DFT results

hybrid DFT (HSE06) gives Fe₂Se₄Zn (I4̄, no. 82) a unit cell volume of 342.7 Å³ and a number of formula units Z of 2.